Simulation summary

Ba$_3$ErMn$_2$O$_9$ in P6$_3$/mmc, hexagonal; r2SCAN; volume of the conventional unit cell (30 atoms) 410.4 Å³; volume per atom 13.68 Å³
Li$_3$AcI$_6$ in C2, monoclinic; r2SCAN+rVV10; cell volume V (Z = 2) 710.8 Å³; volume per atom 35.54 Å³
AuAg$_2$Sn in P4/mmm, tetragonal; r2SCAN; volume of the conventional unit cell (Z = 1) 75.44 Å³
Cu$_2$Al$_3$ in I4/mmm, tetragonal; rev-vdW-DF2; unit cell volume 141.3 Å³; number of atoms in the cell 10
La$_4$Ga$_2$Si$_3$Ge$_3$ in C2, monoclinic; r2SCAN+SOC; unit cell volume (24 atoms) 550.8 Å³
TiGe$_2$TaO$_6$ in P4/mmm, tetragonal; MACE-MPA-0 (machine-learned potential); volume of the conventional unit cell (10 atoms) 126.9 Å³
Ta$_9$Cu in Cmmm, orthorhombic; PET-OMat-S (machine-learned potential); volume of the unit cell (20 atoms) 353.9 Å³; volume per atom 17.70 Å³
Li$_2$Hf$_4$O$_9$ in C2/m, monoclinic; HSE06; unit cell volume 319.8 Å³; number of formula units Z 2; volume per atom 10.66 Å³